Simulation summary

When Ni4Hf3P4 (Immm) is calculated with r2SCAN, the mean Bader charge on hafnium atoms is 1.73 e, the mean Bader charge on nickel atoms is -0.08 e and the mean Bader charge on phosphorus atoms is -1.21 e.